DFT results

Formula & Symmetry & Functional & Remark & Result \\
\hline
Ca3PCl3 & Pm-3m, No. 221 & r²SCAN+rVV10 & without LO-TO splitting & highest-frequency Γ mode without LO–TO splitting 286 1/cm \\
Tl3CeBr6 & P21/c, No. 14 & r²SCAN+U shifted to the HSE06 gap & - & zero-frequency electronic refractive index 1.85; high-frequency dielectric constant 3.42; 589 nm refractive index 1.89; optical anisotropy Δn in the long-wavelength limit 0.044; birefringence value (Δn) at λ = 589 nm 0.048; Abbe number 34 \\
Ca3In2Al & Cmmm & r2SCAN meta-GGA & - & bulk modulus B 39 GPa \\
Mg2CrTaO6 & P21/m, No. 11 & r²SCAN+U shifted to the HSE06 gap & - & direct absorption edge (α = 1 μm⁻¹) 4.60 eV; computed E_onset − Eg 0.66 eV; direct absorption edge (α = 10 μm⁻¹) 4.80 eV; direct absorption coefficient at 589 nm 0.00 per μm; ideal solar cell efficiency for a 0.5 μm thick absorber with direct absorption only 0.0 % \\